Computed values

Formula; Space group; Theory; Result
Mg5Cu; P-62m, #189; LAK; "unit cell volume 118.6 Å³; number of atoms in the cell 6"
LiAuS; Cmme, #67; PBEsol; "unit cell volume 222.9 Å³; number of atoms in the cell 12"
eta-Fe2C; -; r²SCAN; "unit cell volume 56.76 Å³; number of atoms in the cell 6"
Sr2TaNbO7; Cm; r²SCAN; "unit cell volume (22 atoms) 392.1 Å³; volume per atom 17.82 Å³"